When GeBi₂Sb₂S₇ (space group P3m1, No. 156) is calculated with rVV10, the unit cell volume (Z = 1) is 301.9 Å³. When Ga5PAs3Sb (space group R3m) is calculated with GFN1-xTB (tight binding), the unit cell volume (hexagonal axes) is 739.6 Å³, the number of formula units Z is 3 and the volume per atom is 24.65 Å³. When MnFe2Ni3 (space group C2/m) is calculated with MACE-MPA-0 (machine-learned potential), the unit cell volume (Z = 2) is 137.3 Å³ and the volume per atom is 11.44 Å³. When Li₂Mn(CO₃)(PO₄) (space group P1̄, No. 2) is calculated with r²SCAN+U, the unit-cell volume (24 atoms) is 261.1 Å³. When In2AlP2As (space group I-4m2) is calculated with GFN1-xTB (tight binding), the volume of the unit cell is 297.2 Å³ and the number of atoms in the cell is 12. When Y₆Sn₃N₂ (space group I4/mmm, No. 139) is calculated with r2SCAN, the volume of the conventional unit cell is 547.1 Å³ and the number of atoms in the cell is 22. We ran PBEsol on PtAgBi₂ (space group P3̄m1, No. 164) and found that its cell volume V (Z = 1) is 95.38 Å³ and its volume per atom is 23.84 Å³. We ran r²SCAN+rVV10 on Na₂BaCeSe₄ (space group P2/m, No. 10) and found that its unit-cell volume (8 atoms) is 230.2 Å³ and its volume per atom is 28.77 Å³. We ran PBEsol on LaIrZn (space group P-6m2) and found that its unit cell volume is 63.70 Å³ and its number of formula units Z is 1. When 2H-AgGaO₂ (space group P6₃/mmc, No. 194) is calculated with PET-OMAD-S (machine-learned potential), the volume of the unit cell (Z = 2) is 95.44 Å³. We ran LDA on PtAg₂Au (space group P4/mmm, No. 123) and found that its unit cell volume (4 atoms) is 63.22 Å³. When MgSe₂ (space group Pnnm, No. 58) is calculated with r²SCAN+rVV10, the unit cell volume (Z = 2) is 137.0 Å³.